Co7 Ga2 Sc3 (space group R-3m) by r2SCAN meta-GGA => largest magnetic moment from the spin density integrated over an atomic sphere 1.86 μ_B
As1 F1 Hf1 O4 (space group C2/m) by r2SCAN meta-GGA => C46 -2.8 GPa